Calculations on CaNi5Ga2 [No. 71] with r2SCAN meta-GGA yield a CIE 1976 lightness of 83, an a* coordinate in CIELAB color space of 0.00, a b* value of 6 and a C* of 6.
Calculations on an O self-interstitial in HfO2 [No. 29] with HSE06 hybrid DFT yield a metastable transition level ε(0/1+) measured from the VBM of 0.78 eV, a metastable transition level ε(0/1+) measured down from the CBM of 5.31 eV, a metastable transition level ε(1-/0) measured from the VBM of 2.90 eV, a metastable transition level ε(1-/0) measured down from the CBM of 3.19 eV, a metastable transition level ε(2-/1-) measured from the VBM of 1.82 eV and a metastable transition level ε(2-/1-) measured down from the CBM of 4.27 eV.